DFT results

We ran BEEF-vdW on Cr7C3 in Pnma and found that its conventional cell volume (Z = 4) is 376.4 Å³ and its volume per atom is 9.410 Å³.